With LDA, we obtain for orthorhombic Ag2SiSSe2 [Cmc2_1, #36] a unit cell volume (Z = 4) of 522.2 Å³. With r2SCAN, we obtain for hexagonal ScCuSi [P6_3mc, #186] a unit cell volume (6 atoms) of 93.84 Å³.